Cu2Sc3Zr (space group Fd-3m)
functional: r2SCAN+rVV10
ΔEf: -0.2 eV/atom

NpRb3S4 (space group P2/c)
functional: r2SCAN+rVV10
electron effective mass: 4.40 m_e

CaO5PbSi (space group C2/c)
functional: r2SCAN
mean Bader charge on calcium atoms: 1.66 e
mean Bader charge on lead atoms: 2.25 e
mean Bader charge on silicon atoms: 3.30 e
mean Bader charge on oxygen atoms: -1.44 e

Li2HgSiS3Se (space group Cm)
functional: HSE06
calculated minimum direct band gap: 2.941 eV
hole effective mass (harmonic mean over directions): 1.377 m_e

(110) F6Fr2InNa surface (space group Fm-3m), 6.4 Å slab
functional: r2SCAN
specific surface energy: 0.4 J m⁻²

Ba2US6 (space group P42/nmc)
functional: r2SCAN+rVV10
remark: elastically unstable
C11: 105 GPa
C12: 46.8 GPa
C13: 22.3 GPa
C33: 85.1 GPa
C44: 0.1 GPa
C66: 34.8 GPa

AlLa2Pt3Si4 (space group P-4m2)
functional: r2SCAN
average imaginary part of the interband relative permittivity (800–2500 nm): 24

m-hafnium dioxide, Ca at the Hf position complexed with Ta at the Hf position (Ca_Hf–Ta_Hf)
functional: HSE06
binding energy Eb (Ca_Hf′′ + Ta_Hf• -> (Ca_Hf–Ta_Hf)′, energy cost of separating the pair): 0.61 eV
binding energy Eb (Ca_Hf′′ + Ta_Hf× -> (Ca_Hf–Ta_Hf)′′, energy cost of separating the pair): 0.15 eV
binding energy Eb (Ca_Hf′′ + Ta_Hf′ -> (Ca_Hf–Ta_Hf)′′′, energy cost of separating the pair): -0.31 eV

C2Ga2Nb3V (space group P3m1)
functional: r2SCAN
ΔEf: -0.6 eV/atom

Br8Li2PaPb (space group P-1)
functional: r2SCAN+rVV10
Pa magnetic moment: 0.97 μB

CsFe2S3 (space group Cmcm), at 300 kelvin
functional: r2SCAN+rVV10
size of cubic forces relative to harmonic forces in per cent for classical thermal motion: 20
percentage of the inverse lifetime of heat-carrying phonons due to four-phonon collisions: 12
wave-like tunneling share of κL in percent: 4

RhIr3S6 (space group R3), temperature: 300
functional: Boltzmann equation in r2SCAN
r2SCAN direction-averaged lattice thermal conductivity κL at room temperature: 24.7 W/(m·K)
lowest principal lattice thermal conductivity at room temperature from the phonon Boltzmann equation with r2SCAN force constants: 24.13 W/(m·K)
anisotropy factor κ_lat(max)/κ_lat(min) at room temperature from the BTE with the r2SCAN meta-GGA: 1.08
mean ratio of phonon line width to phonon frequency at room temperature (DFT-BTE, r2SCAN): 0.34 %
ratio of coherence conductivity κc to total lattice thermal conductivity κL at room temperature (BTE with the r2SCAN functional): 0.32 %